Simulation summary

| Formula | Symmetry | Method | Superconducting transition temperature for μ* = 0.10 [K] | Superconducting transition temperature for μ* = 0.16 [K] |
|---|---|---|---|---|
| PdPtAuIn | #47 | PBEsol + SOC | 0.00 | 0.00 |
| CaRuAsF | P4/nmm | r2SCAN meta-GGA | 0.00 | 0.00 |
| CoGa$_3$ | #136 | r2SCAN meta-GGA | 0.65 | 0.12 |
| NiSb$_3$ | #204 | PBEsol + SOC | 0.84 | 0.17 |
| Hf2RhAu3 | P4mm | PBEsol + SOC | 0.89 | 0.26 |
| orthorhombic YPdAl | - | r2SCAN meta-GGA | 0.35 | 0.00 |
| Zr6Ni16Ge7 | Fm-3m | r2SCAN meta-GGA | 0.00 | 0.00 |
| NiRu3Al4 | Pmmm | r2SCAN meta-GGA | 0.00 | 0.00 |
| Ca$_2$In | #62 | r2SCAN meta-GGA | 0.00 | 0.00 |
| YVB4 | Pbam | DFT (PBEsol) | 0.00 | 0.00 |
| SrY2Se3 | P-3m1 | r2SCAN meta-GGA | 1.3 | 0.36 |